DFT results

Formula	Space group	Method	Result
Sr-Y-Ni-In compound SrYNi2In4	Amm2	DFT (r2SCAN)	average Bader charge of Sr 1.30 e; average Bader charge of Y 1.62 e; average Bader charge of Ni -0.82 e; average Bader charge of In -0.32 e
barium thulium rhenium oxide (Ba3Tm2ReO9)	P-3m1	DFT (r2SCAN)	average Bader charge of Ba 1.58 e; average Bader charge of Tm 2.14 e; average Bader charge of Re 2.85 e; average Bader charge of O -1.32 e
strontium aluminum germanide (Sr2AlGe2)	C2/m	DFT (r2SCAN)	average Bader charge of Sr 1.33 e; average Bader charge of Al 0.75 e; average Bader charge of Ge -1.71 e
Y4As3Se	I4/mmm	DFT (r2SCAN)	average Bader charge of Y 1.81 e; average Bader charge of As -1.90 e; average Bader charge of Se -1.52 e